Simulation summary

CuScF4 (R-3m) / revPBE / unit cell volume (hexagonal axes): 230.2 Å³ / number of atoms in the cell: 18 / volume per atom: 12.79 Å³
SnHgK2Se4 (#121) / PET-MAD-S 1.6 (machine-learned potential) / unit cell volume: 464.0 Å³ / number of atoms in the cell: 16 / volume per atom: 29.00 Å³
SnCd3S2Se2 (#25) / MACE-MPA-0 (machine-learned potential) / unit cell volume: 186.2 Å³ / number of formula units Z: 1 / volume per atom: 23.27 Å³
LaSe5 (#63) / rev-vdW-DF2 / unit cell volume (24 atoms): 686.7 Å³
HgBe4Te5 (I-4m2) / r²SCAN+rVV10 / unit cell volume (Z = 2): 494.8 Å³
K3F2Cl (#164) / DFT (PBEsol) / unit cell volume: 132.7 Å³ / number of atoms in the cell: 6
Ta2HfC3 (#65) / PET-MAD-S 1.6 (machine-learned potential) / unit cell volume: 275.6 Å³ / number of atoms in the cell: 24
Zr3LaBa4O12 (#229) / r2SCAN meta-GGA / unit cell volume (Z = 2): 638.4 Å³
theta-TaN (#187) / PET-OMat-S (machine-learned potential) / unit cell volume: 21.92 Å³ / number of formula units Z: 1
Ir3RuRh6Ni2Al12 (Fmm2) / r2SCAN meta-GGA / unit cell volume: 1252 Å³ / number of formula units Z: 4
Cu3AuO2 (R-3m) / r²SCAN+U / unit cell volume (hexagonal axes): 253.1 Å³ / number of formula units Z: 3
TiSnBa2O6 (#38) / r2SCAN meta-GGA / unit cell volume (Z = 2): 272.4 Å³
Ni2CoGe (#123) / r2SCAN meta-GGA / unit cell volume: 44.28 Å³ / number of atoms in the cell: 4
AgKTe (#194) / LAK / unit cell volume (Z = 2): 200.1 Å³
MgTiF6 (Fm-3m) / DFT (PBEsol) / unit cell volume (32 atoms): 457.1 Å³
wurtzite GaAs (#186) / DFT (PBEsol) / unit cell volume (Z = 2): 90.88 Å³
Al4N3P (#215) / DFT-LDA / unit cell volume (8 atoms): 99.05 Å³
NbRb2F2Br4 (#12) / DFT (PBEsol) / unit cell volume (Z = 2): 524.0 Å³
MoAl2Cu3 (C2) / DFT (PBEsol) / unit cell volume: 159.4 Å³ / number of formula units Z: 2
Al4Cu2NiPt (#47) / PET-OMat-S (machine-learned potential) / unit cell volume: 106.8 Å³ / number of atoms in the cell: 8
avogadrite (KBF4) / PET-MAD-S 1.6 (machine-learned potential) / unit cell volume: 320.6 Å³ / number of formula units Z: 4
V5Se2S2 (C2/m) / PET-OMat-S (machine-learned potential) / unit cell volume (Z = 2): 271.0 Å³
MnPdY (#51) / PET-OMat-S (machine-learned potential) (remark: not the ground state; doubtful: it relaxed to a cell whose proportions differ from the given one's by over 8%) / unit cell volume: 121.1 Å³ / number of formula units Z: 2
LaAg3As2 (#164) / DFT (PBEsol) / unit cell volume (6 atoms): 120.4 Å³